DFT results

HSE06 + SOC predicts that mobile holes (h⁺) in BaSi₂P₂ in P4₂mc has a highest power factor over relaxation time (300 K) of 2.2 ×10¹⁰ W/(m K² s), a highest power factor over relaxation time (600 K) of 5.9 ×10¹⁰ W/(m K² s) and a highest power factor over relaxation time (900 K) of 11 ×10¹⁰ W/(m K² s).
PET-OMAD-S (machine-learned potential) gives Ba₂ScSnO₆ in Fm3̄m a volume of 14.2 Å³/atom.
DFT (r2SCAN) predicts that RaCrN₃ in P2₁/m has a states at Fermi level with spin-orbit coupling of 0.11 per eV per atom.
mBJ predicts that CsK2MnS4 in I-42m has a magnetic moment of 0.25 μB/atom.